Calculated properties

crystal & space group & theory & softest optical mode frequency at q = 0 (negative if unstable) [1/cm] \\
\hline
tetragonal Hf$_{2}$ScMgN & P4/mmm & PET-MAD-S 1.6 (machine-learned potential) & 134.2 \\